Calculated properties

LiLa2FeO6 in R-3
functional: r²SCAN+U
phonon contribution to the entropy (T = 50 K): 15 J/(mol K)
phonon contribution to the entropy (T = 100 K): 54 J/(mol K)
phonon contribution to the entropy (T = 200 K): 136 J/(mol K)
phonon contribution to the entropy (T = 298 K): 207 J/(mol K)
phonon contribution to the entropy (T = 600 K): 359 J/(mol K)
phonon contribution to the entropy (T = 1000 K): 481 J/(mol K)

EuCdB₅O₁₀ in P2₁/c, #14
functional: DFT (r2SCAN)
phonon contribution to the entropy (T = 50 K): 15 J/(mol K)
phonon contribution to the entropy (T = 100 K): 53 J/(mol K)
phonon contribution to the entropy (T = 200 K): 138 J/(mol K)
phonon contribution to the entropy (T = 298 K): 218 J/(mol K)
phonon contribution to the entropy (T = 600 K): 423 J/(mol K)
phonon contribution to the entropy (T = 1000 K): 612 J/(mol K)

Dy₃CuSnSe₇ in P6₃, #173
functional: DFT (r2SCAN)
phonon contribution to the entropy (T = 50 K): 79 J/(mol K)
phonon contribution to the entropy (T = 100 K): 202 J/(mol K)
phonon contribution to the entropy (T = 200 K): 376 J/(mol K)
phonon contribution to the entropy (T = 298 K): 488 J/(mol K)
phonon contribution to the entropy (T = 600 K): 694 J/(mol K)
phonon contribution to the entropy (T = 1000 K): 845 J/(mol K)

FeOF in Pmn2₁, #31
functional: r²SCAN+U
phonon contribution to the entropy (T = 50 K): 2.1 J/(mol K)
phonon contribution to the entropy (T = 100 K): 12.3 J/(mol K)
phonon contribution to the entropy (T = 200 K): 37.5 J/(mol K)
phonon contribution to the entropy (T = 298 K): 59.1 J/(mol K)
phonon contribution to the entropy (T = 600 K): 105.0 J/(mol K)
phonon contribution to the entropy (T = 1000 K): 141.6 J/(mol K)

RbK₂Mn₂F₇ in I4/mmm, #139
functional: r²SCAN+U
phonon contribution to the entropy (T = 50 K): 43 J/(mol K)
phonon contribution to the entropy (T = 100 K): 134 J/(mol K)
phonon contribution to the entropy (T = 200 K): 284 J/(mol K)
phonon contribution to the entropy (T = 298 K): 390 J/(mol K)
phonon contribution to the entropy (T = 600 K): 589 J/(mol K)
phonon contribution to the entropy (T = 1000 K): 740 J/(mol K)

GaWMoO₆ in Pc, #7
functional: r²SCAN+U
phonon contribution to the entropy (T = 50 K): 7.2 J/(mol K)
phonon contribution to the entropy (T = 100 K): 32.4 J/(mol K)
phonon contribution to the entropy (T = 200 K): 97.2 J/(mol K)
phonon contribution to the entropy (T = 298 K): 155.7 J/(mol K)
phonon contribution to the entropy (T = 600 K): 288.0 J/(mol K)
phonon contribution to the entropy (T = 1000 K): 396.9 J/(mol K)

Ba3SrRhO6 in R-3c
functional: DFT (r2SCAN)
phonon contribution to the entropy (T = 50 K): 28 J/(mol K)
phonon contribution to the entropy (T = 100 K): 89 J/(mol K)
phonon contribution to the entropy (T = 200 K): 205 J/(mol K)
phonon contribution to the entropy (T = 298 K): 294 J/(mol K)
phonon contribution to the entropy (T = 600 K): 471 J/(mol K)
phonon contribution to the entropy (T = 1000 K): 607 J/(mol K)

CsAuF6 in R-3
functional: DFT (r2SCAN)
phonon contribution to the entropy (T = 50 K): 53.6 J/(mol K)
phonon contribution to the entropy (T = 100 K): 110.4 J/(mol K)
phonon contribution to the entropy (T = 200 K): 196.0 J/(mol K)
phonon contribution to the entropy (T = 298 K): 258.4 J/(mol K)
phonon contribution to the entropy (T = 600 K): 384.0 J/(mol K)
phonon contribution to the entropy (T = 1000 K): 482.4 J/(mol K)

SrAl₂S₄ in Cccm, #66
functional: DFT (r2SCAN)
phonon contribution to the entropy (T = 50 K): 17.5 J/(mol K)
phonon contribution to the entropy (T = 100 K): 57.4 J/(mol K)
phonon contribution to the entropy (T = 200 K): 130.9 J/(mol K)
phonon contribution to the entropy (T = 298 K): 187.6 J/(mol K)
phonon contribution to the entropy (T = 600 K): 299.6 J/(mol K)
phonon contribution to the entropy (T = 1000 K): 387.1 J/(mol K)

La6MnGe2S14 in P3
functional: DFT (r2SCAN)
phonon contribution to the entropy (T = 50 K): 74 J/(mol K)
phonon contribution to the entropy (T = 100 K): 237 J/(mol K)
phonon contribution to the entropy (T = 200 K): 524 J/(mol K)
phonon contribution to the entropy (T = 298 K): 727 J/(mol K)
phonon contribution to the entropy (T = 600 K): 1109 J/(mol K)
phonon contribution to the entropy (T = 1000 K): 1398 J/(mol K)

V₃Te₂ in I4/mmm, #139
functional: r²SCAN+rVV10
phonon contribution to the entropy (T = 50 K): 19.0 J/(mol K)
phonon contribution to the entropy (T = 100 K): 60.0 J/(mol K)
phonon contribution to the entropy (T = 200 K): 128.0 J/(mol K)
phonon contribution to the entropy (T = 298 K): 173.5 J/(mol K)
phonon contribution to the entropy (T = 600 K): 258.5 J/(mol K)
phonon contribution to the entropy (T = 1000 K): 321.5 J/(mol K)

La5Sn3 in P63/mcm
functional: DFT (r2SCAN)
phonon contribution to the entropy (T = 50 K): 79.2 J/(mol K)
phonon contribution to the entropy (T = 100 K): 185.6 J/(mol K)
phonon contribution to the entropy (T = 200 K): 313.6 J/(mol K)
phonon contribution to the entropy (T = 298 K): 391.2 J/(mol K)
phonon contribution to the entropy (T = 600 K): 529.6 J/(mol K)
phonon contribution to the entropy (T = 1000 K): 632.0 J/(mol K)

RuBi₄I₂ in I4/m, #87
functional: r²SCAN+rVV10
phonon contribution to the entropy (T = 50 K): 88.2 J/(mol K)
phonon contribution to the entropy (T = 100 K): 177.8 J/(mol K)
phonon contribution to the entropy (T = 200 K): 287.7 J/(mol K)
phonon contribution to the entropy (T = 298 K): 354.9 J/(mol K)
phonon contribution to the entropy (T = 600 K): 476.0 J/(mol K)
phonon contribution to the entropy (T = 1000 K): 564.9 J/(mol K)

B₂SeS₂ in I4₁md, #109
functional: DFT (r2SCAN)
phonon contribution to the entropy (T = 50 K): 5.5 J/(mol K)
phonon contribution to the entropy (T = 100 K): 21.0 J/(mol K)
phonon contribution to the entropy (T = 200 K): 56.0 J/(mol K)
phonon contribution to the entropy (T = 298 K): 87.5 J/(mol K)
phonon contribution to the entropy (T = 600 K): 159.5 J/(mol K)
phonon contribution to the entropy (T = 1000 K): 219.5 J/(mol K)

Ba₄HfO₆ in R3̄c, #167
functional: DFT (r2SCAN)
phonon contribution to the entropy (T = 50 K): 41 J/(mol K)
phonon contribution to the entropy (T = 100 K): 114 J/(mol K)
phonon contribution to the entropy (T = 200 K): 238 J/(mol K)
phonon contribution to the entropy (T = 298 K): 329 J/(mol K)
phonon contribution to the entropy (T = 600 K): 508 J/(mol K)
phonon contribution to the entropy (T = 1000 K): 645 J/(mol K)

ZnBeSe₂ in Cm, #8
functional: DFT (r2SCAN)
phonon contribution to the entropy (T = 50 K): 11.6 J/(mol K)
phonon contribution to the entropy (T = 100 K): 37.2 J/(mol K)
phonon contribution to the entropy (T = 200 K): 82.0 J/(mol K)
phonon contribution to the entropy (T = 298 K): 115.2 J/(mol K)
phonon contribution to the entropy (T = 600 K): 180.0 J/(mol K)
phonon contribution to the entropy (T = 1000 K): 230.0 J/(mol K)

Ga₅O₇(OH) in P6₃mc, #186
functional: DFT (r2SCAN)
phonon contribution to the entropy (T = 50 K): 8 J/(mol K)
phonon contribution to the entropy (T = 100 K): 42 J/(mol K)
phonon contribution to the entropy (T = 200 K): 134 J/(mol K)
phonon contribution to the entropy (T = 298 K): 220 J/(mol K)
phonon contribution to the entropy (T = 600 K): 419 J/(mol K)
phonon contribution to the entropy (T = 1000 K): 582 J/(mol K)

Na₆CdCl₈ in Fm3̄m, #225
functional: DFT (r2SCAN)
phonon contribution to the entropy (T = 50 K): 57 J/(mol K)
phonon contribution to the entropy (T = 100 K): 189 J/(mol K)
phonon contribution to the entropy (T = 200 K): 400 J/(mol K)
phonon contribution to the entropy (T = 298 K): 540 J/(mol K)
phonon contribution to the entropy (T = 600 K): 796 J/(mol K)
phonon contribution to the entropy (T = 1000 K): 986 J/(mol K)

Pr₃UO₆Cl₃ in P6₃/m, #176
functional: DFT (r2SCAN)
phonon contribution to the entropy (T = 50 K): 32 J/(mol K)
phonon contribution to the entropy (T = 100 K): 108 J/(mol K)
phonon contribution to the entropy (T = 200 K): 243 J/(mol K)
phonon contribution to the entropy (T = 298 K): 346 J/(mol K)
phonon contribution to the entropy (T = 600 K): 554 J/(mol K)
phonon contribution to the entropy (T = 1000 K): 715 J/(mol K)

CaB₆O₁₀ in P2₁/c, #14
functional: DFT (r2SCAN)
phonon contribution to the entropy (T = 50 K): 12 J/(mol K)
phonon contribution to the entropy (T = 100 K): 46 J/(mol K)
phonon contribution to the entropy (T = 200 K): 122 J/(mol K)
phonon contribution to the entropy (T = 298 K): 196 J/(mol K)
phonon contribution to the entropy (T = 600 K): 388 J/(mol K)
phonon contribution to the entropy (T = 1000 K): 571 J/(mol K)

antifluorite Rb2Se in Fm-3m
functional: r²SCAN+rVV10
phonon contribution to the entropy (T = 50 K): 34.8 J/(mol K)
phonon contribution to the entropy (T = 100 K): 75.9 J/(mol K)
phonon contribution to the entropy (T = 200 K): 124.5 J/(mol K)
phonon contribution to the entropy (T = 298 K): 153.9 J/(mol K)
phonon contribution to the entropy (T = 600 K): 205.8 J/(mol K)
phonon contribution to the entropy (T = 1000 K): 243.9 J/(mol K)

Ca3Gd4O9 in R3
functional: DFT (r2SCAN)
phonon contribution to the entropy (T = 50 K): 37 J/(mol K)
phonon contribution to the entropy (T = 100 K): 118 J/(mol K)
phonon contribution to the entropy (T = 200 K): 278 J/(mol K)
phonon contribution to the entropy (T = 298 K): 403 J/(mol K)
phonon contribution to the entropy (T = 600 K): 658 J/(mol K)
phonon contribution to the entropy (T = 1000 K): 856 J/(mol K)

CuCoAlSe₄ in P4₁22, #91
functional: DFT (r2SCAN)
phonon contribution to the entropy (T = 50 K): 18.9 J/(mol K)
phonon contribution to the entropy (T = 100 K): 69.3 J/(mol K)
phonon contribution to the entropy (T = 200 K): 159.6 J/(mol K)
phonon contribution to the entropy (T = 298 K): 221.9 J/(mol K)
phonon contribution to the entropy (T = 600 K): 339.5 J/(mol K)
phonon contribution to the entropy (T = 1000 K): 427.7 J/(mol K)

La2MoSiO8 in P21/c
functional: DFT (r2SCAN)
phonon contribution to the entropy (T = 50 K): 20 J/(mol K)
phonon contribution to the entropy (T = 100 K): 71 J/(mol K)
phonon contribution to the entropy (T = 200 K): 169 J/(mol K)
phonon contribution to the entropy (T = 298 K): 248 J/(mol K)
phonon contribution to the entropy (T = 600 K): 422 J/(mol K)
phonon contribution to the entropy (T = 1000 K): 566 J/(mol K)